According to r2SCAN, CoGa3 in P42/mnm (remark: metallic, and in good metals electrons carry most of the heat) has a Wiedemann–Franz estimate of κe at T = 300 K of 10 W/(m K), a ratio of bulk to shear moduli (K/G) of 1.61, a longitudinal wave velocity of 5.34 km/s, a shear wave velocity of 3.11 km/s, an average acoustic velocity of 3.45 km/s, a Debye temperature of 414 K and a minimal lattice thermal conductivity (k_min) of 1.0 W/(m K).

According to r2SCAN, YPt₂Cu in P4/mmm (remark: metallic, and in good metals electrons carry most of the heat) has a Wiedemann–Franz estimate of κe at T = 300 K of 91 W/(m K), a ratio of bulk to shear moduli (K/G) of 2.56, a longitudinal wave velocity of 4.20 km/s, a shear wave velocity of 2.13 km/s, an average acoustic velocity of 2.39 km/s, a Debye temperature of 278 K and a minimal lattice thermal conductivity (k_min) of 0.72 W/(m K).

At the r2SCAN level, Nb₆AlTe in Pm-3 (remark: metallic, and in good metals electrons carry most of the heat) shows a Wiedemann–Franz estimate of κe at T = 300 K of 4.0 W/(m K), a ratio of bulk to shear moduli (K/G) of 2.49, a longitudinal wave velocity of 5.66 km/s, a shear wave velocity of 2.89 km/s, an average acoustic velocity of 3.24 km/s, a Debye temperature of 369 K and a minimal lattice thermal conductivity (k_min) of 0.93 W/(m K).

According to r2SCAN, TiNb₃Ga₂C₂ in P3m1 (remark: metallic, and in good metals electrons carry most of the heat) has a Wiedemann–Franz estimate of κe at T = 300 K of 23 W/(m K), a ratio of bulk to shear moduli (K/G) of 1.61, a longitudinal wave velocity of 6.78 km/s, a shear wave velocity of 3.95 km/s, an average acoustic velocity of 4.39 km/s, a Debye temperature of 539 K and a minimal lattice thermal conductivity (k_min) of 1.4 W/(m K).

At the r2SCAN level, ScHfZnIn in P4mm (remark: metallic, and in good metals electrons carry most of the heat) shows a Wiedemann–Franz estimate of κe at T = 300 K of 14 W/(m K), a ratio of bulk to shear moduli (K/G) of 2.20, a longitudinal wave velocity of 4.22 km/s, a shear wave velocity of 2.25 km/s, an average acoustic velocity of 2.51 km/s, a Debye temperature of 276 K and a minimal lattice thermal conductivity (k_min) of 0.66 W/(m K).

At the r2SCAN level, Zr2Al3 in P4/m (remark: metallic, and in good metals electrons carry most of the heat) shows a Wiedemann–Franz estimate of κe at T = 300 K of 22 W/(m K), a ratio of bulk to shear moduli (K/G) of 1.40, a longitudinal wave velocity of 6.65 km/s, a shear wave velocity of 4.02 km/s, an average acoustic velocity of 4.44 km/s, a Debye temperature of 500 K and a minimal lattice thermal conductivity (k_min) of 1.2 W/(m K).

According to r2SCAN, NiAs-type aluminum arsenide (remark: without scattering by electrons; metallic, and in good metals electrons carry most of the heat; the lattice part leaves out scattering by electrons, so may be too high) has a Wiedemann–Franz estimate of κe at T = 300 K of 19.00 W/(m K), an a-axis lattice thermal conductivity at 300 K (r2SCAN, phonon BTE) of 3.94 W/(m K), a phonon thermal conductivity along b at 300 K from r²SCAN Boltzmann transport calculations of 3.94 W/(m K), a lattice thermal conductivity along [001] at 300 K obtained by solving the BTE with r2SCAN force constants of 5.95 W/(m K), a directionally averaged lattice thermal conductivity κl at 300 K for a monoisotopic composition (Peierls–Boltzmann equation, r2SCAN) of 4.61 W/(m K) and a lattice thermal conductivity along the most conductive direction at 300 K (BTE, r2SCAN) of 5.95 W/(m K). Experimentally, AlAs (zincblende, F-43m) has a thermal conductivity of 0.91 W/(cm K) (300 K) and a thermal conductivity of 0.8 W/(cm K), or 80 W/(m K).

According to r2SCAN+rVV10, Ag₃SnTe₄ in I-42m (remark: metallic, and in good metals electrons carry most of the heat) has an electronic thermal conductivity at 300 K from the Wiedemann–Franz law (PBEsol+SOC) of 12 W/(m K), a ratio of bulk to shear moduli (K/G) of 5.18, a longitudinal wave velocity of 3.09 km/s, a shear wave velocity of 1.21 km/s, an average acoustic velocity of 1.37 km/s, a Debye temperature of 128 K and a minimal lattice thermal conductivity (k_min) of 0.30 W/(m K).

At the r2SCAN level, Ir₂Pt in I4/mmm (remark: metallic, and in good metals electrons carry most of the heat) shows a Wiedemann–Franz estimate of κe at T = 300 K of 86 W/(m K), a ratio of bulk to shear moduli (K/G) of 2.06, a longitudinal wave velocity of 4.98 km/s, a shear wave velocity of 2.70 km/s, an average acoustic velocity of 3.02 km/s, a Debye temperature of 368 K and a minimal lattice thermal conductivity (k_min) of 0.97 W/(m K).

At the r2SCAN level, ZrRu₃B in Pm-3m (remark: metallic, and in good metals electrons carry most of the heat) shows a Wiedemann–Franz estimate of κe at T = 300 K of 71 W/(m K), a ratio of bulk to shear moduli (K/G) of 1.66, a longitudinal wave velocity of 6.83 km/s, a shear wave velocity of 3.94 km/s, an average acoustic velocity of 4.38 km/s, a Debye temperature of 543 K and a minimal lattice thermal conductivity (k_min) of 1.4 W/(m K).

According to r2SCAN, Y₄MgZn₂Al in R-3m (remark: metallic, and in good metals electrons carry most of the heat) has a Wiedemann–Franz estimate of κe at T = 300 K of 15 W/(m K), a ratio of bulk to shear moduli (K/G) of 1.64, a longitudinal wave velocity of 4.78 km/s, a shear wave velocity of 2.77 km/s, an average acoustic velocity of 3.07 km/s, a Debye temperature of 317 K and a minimal lattice thermal conductivity (k_min) of 0.69 W/(m K).

According to r2SCAN, Mn3Sn2 in Pnma (remark: metallic, and in good metals electrons carry most of the heat) has a PBEsol Wiedemann-Franz electronic thermal conductivity κel at 300 K of 5.6 W/(m K), a ratio of bulk to shear moduli (K/G) of 1.31, a longitudinal wave velocity of 4.43 km/s, a shear wave velocity of 2.72 km/s, an average acoustic velocity of 3.01 km/s, a Debye temperature of 339 K and a minimal lattice thermal conductivity (k_min) of 0.79 W/(m K).

At the r2SCAN level, Sc₅GeS₄ in I4/m (remark: metallic, and in good metals electrons carry most of the heat) shows a Wiedemann–Franz estimate of κe at T = 300 K of 30 W/(m K), a ratio of bulk to shear moduli (K/G) of 1.56, a longitudinal wave velocity of 6.89 km/s, a shear wave velocity of 4.05 km/s, an average acoustic velocity of 4.49 km/s, a Debye temperature of 507 K and a minimal lattice thermal conductivity (k_min) of 1.2 W/(m K).

According to r2SCAN, pentamagnesium digallide in Ibam (remark: metallic, and in good metals electrons carry most of the heat) has a Wiedemann–Franz estimate of κe at T = 300 K of 44 W/(m K), a ratio of bulk to shear moduli (K/G) of 1.78, a longitudinal wave velocity of 5.33 km/s, a shear wave velocity of 3.02 km/s, an average acoustic velocity of 3.36 km/s, a Debye temperature of 367 K and a minimal lattice thermal conductivity (k_min) of 0.85 W/(m K). In experiments on it, the Debye temperature is 200 K (orthorhombic, polycrystal, resistivity).

At the r2SCAN level, Y3Ag4Ge4 in Immm (remark: metallic, and in good metals electrons carry most of the heat) shows a Wiedemann–Franz estimate of κe at T = 300 K of 22 W/(m K), a ratio of bulk to shear moduli (K/G) of 1.78, a longitudinal wave velocity of 4.72 km/s, a shear wave velocity of 2.67 km/s, an average acoustic velocity of 2.97 km/s, a Debye temperature of 325 K and a minimal lattice thermal conductivity (k_min) of 0.76 W/(m K).

At the r2SCAN level, IrB₃ in P-6m2 (remark: metallic, and in good metals electrons carry most of the heat) shows a Wiedemann–Franz estimate of κe at T = 300 K of 44 W/(m K), a ratio of bulk to shear moduli (K/G) of 2.28, a longitudinal wave velocity of 6.62 km/s, a shear wave velocity of 3.48 km/s, an average acoustic velocity of 3.89 km/s, a Debye temperature of 568 K and a minimal lattice thermal conductivity (k_min) of 1.8 W/(m K).

At the r2SCAN level, YSc₂MgO in P4/mmm (remark: metallic, and in good metals electrons carry most of the heat) shows a Wiedemann–Franz estimate of κe at T = 300 K of 21 W/(m K), a ratio of bulk to shear moduli (K/G) of 1.44, a longitudinal wave velocity of 6.54 km/s, a shear wave velocity of 3.93 km/s, an average acoustic velocity of 4.34 km/s, a Debye temperature of 480 K and a minimal lattice thermal conductivity (k_min) of 1.1 W/(m K).

At the r2SCAN level, V₂RhC in R-3m (remark: metallic, and in good metals electrons carry most of the heat) shows a Wiedemann–Franz estimate of κe at T = 300 K of 29 W/(m K), a ratio of bulk to shear moduli (K/G) of 2.26, a longitudinal wave velocity of 7.18 km/s, a shear wave velocity of 3.79 km/s, an average acoustic velocity of 4.23 km/s, a Debye temperature of 560 K and a minimal lattice thermal conductivity (k_min) of 1.6 W/(m K).